Calculated properties

Formula & Symmetry & Case & Functional & Result & observed \\
\hline
GaMg$_{2}$Zr & No. 123 & - & r2SCAN & resistivity times mean free path along worst axis 20.4 ×10⁻¹⁶ Ω m² & - \\
tetragonal AgCl$_{2}$Cs & - & - & r2SCAN and r2SCAN+rVV10 & static dielectric constant 7 & - \\
RbCN5O2 & Cc & - & TASK & computed band gap 3.5 eV & - \\
Al$_{11}$NO$_{15}$ & No. 1 & - & r2SCAN & strongest infrared line 510 cm-1; strongest infrared line's intensity 1410 km/mol; total infrared intensity 21783 km/mol; highest polar longitudinal frequency 981 cm-1 & - \\
PbCdF6 & R-3 & - & r2SCAN & computed band gap 3.1 eV & - \\
YCo & Cmcm & -3% uniaxial strain along [100] & r2SCAN & longest distance from Y to its first shell of neighbours 3.160 Å; mean transverse strain 1.223 % & - \\
spinel CdO$_{4}$Rh$_{2}$ & - & - & HSE06 & computed least direct gap 2.75 eV; computed band gap with spin-orbit coupling 2.76 eV & - \\
ordered Sn$_{0.625}$Ge$_{0.375}$Br$_{2}$ & No. 8 & - & r2SCAN+rVV10 & mean Bader basin volume (Sn) 24.1 Å³; mean Bader basin volume (Ge) 18.4 Å³; mean Bader basin volume (Br) 38.7 Å³ & - \\
Be4IrGa & F-43m & - & SevenNet-0+D3(BJ) (machine-learned potential) & volume 9 Å³ per atom & - \\
AgSe$_3$I & #53 & - & HSE06 & computed least direct gap 2.22 eV; computed band gap with spin-orbit coupling 2.14 eV; computed least direct gap with spin-orbit coupling 2.16 eV & - \\
Fe$_{3}$GeNb$_{2}$ & No. 194 & - & r2SCAN & permittivity at 633 nm (ε1) 3.1; permittivity at 633 nm (ε2) 23 & - \\
B$_{2}$Mn$_{5}$SiW$_{2}$ & No. 127 & - & r2SCAN & states at the Fermi level per eV per atom of its element (W 5d) 0.35; states at the Fermi level per eV per atom of its element (Mn 3d) 0.76; states at the Fermi level per eV per atom of its element (Si 3p) 0.073; states at the Fermi level per eV per atom of its element (B 2p) 0.057 & - \\
Ni$_{2}$O$_{7}$Tl$_{2}$ & No. 227 & temperature: 900, bands: hse06, carriers: electrons, doping: 19 & strained cells' stresses (r2SCAN+U) & longitudinal modulus, as AMSET was given it 338 GPa & - \\
MnO$_{6}$Y$_{3}$ & No. 123 & - & r2SCAN+U & density 5.35 g/cm³; energy above competing phases 206 meV/atom; states at Fermi level 0.14 per eV per atom & - \\
Al$_{2}$GaP$_{3}$ & No. 119 & at a pressure of 0.5 GPa & r2SCAN & lowest optical phonon at the zone centre (negative if imaginary) 103.3 cm⁻¹; mean lattice thermal conductivity at 300 K 47.65 W/(m K); lattice thermal conductivity across the c axis at 300 K 53.71 W/(m K); mean lattice thermal conductivity at 300 K with a single isotope of each element 48.79 W/(m K) & - \\
Ni$_{3}$Si on Si(100), with segregated Ba & - & - & r2SCAN & interface energy 0.59 J/m² & - \\
YSb(100) on top of CaO(100) & - & - & r2SCAN+rVV10 & shortest distance across 2.20 Å; interface dipole 1.94 eV & - \\
CoCrV$_{6}$ & No. 65 & - & r2SCAN & mean spins within spheres (Co) 0.35 μB & - \\
MgO$_{3}$Si post-perovskite & - & - & r2SCAN & density 4.10 g/cm³; energy above competing phases 246 meV/atom; cohesive energy 5.80 eV/atom & MgO3Si (enstatite, Pbca): density = 3.194 g/cm³ (X-ray density) \\
In5Ga2AlN8 & P3m1 & neutral N vacancy (site 7 of 8), 48-atom cell, from the pure elements & SevenNet-0 (machine-learned potential) & formation energy 0.9 eV & - \\
Ba$_{4}$Br$_{10}$Pb & No. 87 & - & HSE06 & volume 37 Å³ per atom & - \\
AlBF$_{2}$O$_{3}$Ra & No. 190 & - & r2SCAN shifted to the HSE06 gap & refractive index at long wavelengths 1.62; electronic permittivity 2.64; refractive index at 589 nm 1.63; birefringence at long wavelengths 0.033; birefringence at 589 nm 0.034; Abbe number 85 & - \\
Ga$_{2}$S$_{4}$Sr & No. 66 & n-type carriers & HSE06 + spin-orbit coupling & highest power factor over relaxation time (with a coefficient of at least 100 microvolt per K, 300 K) 4.1 ×10¹⁰ W/(m K² s) & - \\
Ba$_{5}$P$_{2}$Sb$_{2}$ & No. 9 & - & HSE06 & computed band gap 1.2 eV & - \\